DFT results

Within r2SCAN, tetragonal Co1 Cu2 Ga2 Pt1 Zr2 (No. 115) is found to have a volume of the conventional unit cell (8 atoms) of 120.1 Å³.